tetragonal TiMnIrAl (I-4m2, tetragonal) by r²SCAN -> AFM ordering temperature (TN) 491 K, mean-field transition temperature TMF 647 K, Curie-Weiss temperature θCW -786 K, total magnon bandwidth W_mag 116 meV
rhombohedral Ca3IrO6 (R-3, rhombohedral) by r²SCAN -> one-dimensional rms displacement of Ca atoms at 0 K 0.046 Å, one-dimensional rms displacement of Ir atoms at 0 K 0.027 Å, one-dimensional rms displacement of O atoms at 0 K 0.056 Å
trigonal NiCuSb2 (P-3m1, trigonal), (11-20) biaxial strain, ε = -1% by HSE -> minimum optical phonon frequency ω_min at the Γ point (imaginary modes negative) 111.6 cm-1
monoclinic LaYO3 (P2_1/m, monoclinic) by r²SCAN -> hole eff. mass (5° from a) 1.5 m₀, hole effective mass along b 4.0 m₀, hole effective mass at 5° from the c* axis 5.0 m₀